Calculated properties

(101̄1)-oriented Ti₆GaN surface [R3̄], terminated by a half layer of Ga over Ti; r2SCAN; tensile surface stress averaged over directions: 1.7 N/m
(1 0 0)-oriented K₂MoO₃S surface [C2/m], terminated by K over O; r2SCAN; tensile surface stress averaged over directions: 0.1 N/m
(1 1 1)-oriented Sc₂PtZn surface [Fm3̄m], terminated by a half layer of Zn over Sc; r2SCAN; tensile surface stress averaged over directions: 2.4 N/m
(0 1 0)-oriented Na₂Mn(NH₂)₄ surface [P2₁/c], terminated by a half layer of H over H, H, N, H, N, Na, H, Mn, N, NaH, H, N, H, H, N, H, NaH, N, Mn, H, Na, N, H, N, H, H, 2 H and H; r2SCAN; tensile surface stress averaged over directions: 0.3 N/m
K2AgTaS4 [Fddd], (001) surface, ending in K over 2 S; r2SCAN+rVV10; tensile surface stress averaged over directions: 0.2 N/m
(1 1 0)-oriented Ca₂Pt₂Al surface [C2/c], terminated by Ca over Pt; r2SCAN; tensile surface stress averaged over directions: 1.0 N/m
wurtzite InN [P63mc], (11-20) surface, ending in InN over InN; r2SCAN; tensile surface stress averaged over directions: -0.4 N/m
(1 1 0)-oriented antiperovskite Sc₃InC surface [Pm3̄m], terminated by a half layer of Sc over ScInC; r2SCAN; tensile surface stress averaged over directions: 0.7 N/m
(1 0 1̄)-oriented C₆H₆O₄ surface [P2₁/m], terminated by O (out of CO₂) over O, H, CO (out of CO₂) and C₂H; r2SCAN+rVV10; tensile surface stress averaged over directions: 0.0 N/m
(1 0 1)-oriented K₂NaNiF₆ surface [I4/mmm], terminated by a half layer of Na over K; r2SCAN+U; tensile surface stress averaged over directions: 0.0 N/m
(0 1 0)-oriented HgZnS₂ surface [Cm], terminated by HgZnS₂ over HgZnS₂; r2SCAN; tensile surface stress averaged over directions: 0.2 N/m
(3 1 0)-oriented V₈Ru surface [I4/mmm], terminated by 3 V over V₂Ru; r2SCAN; tensile surface stress averaged over directions: 2.3 N/m